* (1 0 1)-oriented Pd2CoSe2 surface (Ibam), top layer Pd, then Se: r2SCAN surface energy per unit area 0.68 J/m²
* W3MoSe4S4 (P-6m2), (0001) surface, ending in Se over Mo, from the bulk band edges: HSE06 CBM depth below vacuum 4.16 eV
* NpTeCl (Pmmn): r2SCAN+rVV10 DOS effective mass m*_DOS (holes) 3.0 m₀, Nv at room temperature 1.3e+20 cm^-3, valence-band separation Ev1 − Ev2 within the VBM spin channel 0.28 eV
* ScCu2YO2Se2 (P4mm): r2SCAN (remark: elastically unstable) stiffness matrix element C11 194 GPa, stiffness matrix element C12 54.7 GPa, stiffness matrix element C13 58.4 GPa, stiffness matrix element C33 127 GPa, stiffness matrix element C44 -6.9 GPa, stiffness matrix element C66 53.6 GPa
* AgCu2 (P6_3/mmc): vdW-DF2 electronic density of states near the Fermi level (within about 0.2 eV) 0.268 states/eV per atom
* Ga4CaO7 (C2/c), W atom occupying a Ca lattice site (WCa), 1 out of 4: HSE06 (remark: doubtful: the moment doesn't fit the electron count, so bands are partly filled on this k-mesh) theoretical maximum bandgap in the neighbourhood of the Fermi energy 2.695 eV, theoretical electronic gap between occupied and empty levels 0.000 eV, total magnetic moment per cell 3.25 Bohr magnetons, maximum site-projected spin moment 1.693 Bohr magnetons
* ottemannite Sn2S3: r2SCAN+rVV10 conduction-band density-of-states effective mass 2.2 m₀, effective density of states in the conduction band at room temperature 8.4e+19 cm^-3, energy difference between the first and second conduction bands 0.00 eV, hole effective mass 0.88 m₀, DOS effective mass m*_DOS (holes) 1.5 m₀, Nv at room temperature 4.5e+19 cm^-3
* Y2AgAu3Ga4 (P-4m2): r2SCAN DOS at EF 0.43 per eV per atom